Compound  Symmetry  Functional  Result
V2MoO6F4  P21  r²SCAN+rVV10  unit-cell volume (Z = 2) 324.7 Å³
Ni₃AgAl₂  P4/mmm  DFT-LDA  unit-cell volume 71.60 Å³; number of formula units Z 1; volume per atom 11.93 Å³
Rb₂Pd₃Se₄  Fmmm  hybrid DFT (HSE06)  unit-cell volume (36 atoms) 1012 Å³
Al₂PSb  P-4m2  r²SCAN+rVV10  unit-cell volume 98.07 Å³; number of formula units Z 1; volume per atom 24.52 Å³
Zr₃Nb₂TiN₆  P3m1  vdW-DF2  unit-cell volume 143.3 Å³; number of formula units Z 1
LaTiGe  P4/nmm  MACE-MPA-0 (machine-learned potential)  unit-cell volume 137.8 Å³; number of atoms in the cell 6; volume per atom 22.97 Å³
CsNa₄Ca₂Lu₉O₁₈  C2/m  DFT (r2SCAN)  unit-cell volume 1057 Å³; number of formula units Z 2
Ba₂HfSnO₆  P4/mmm  hybrid DFT (HSE06)  unit-cell volume (Z = 1) 142.6 Å³; volume per atom 14.26 Å³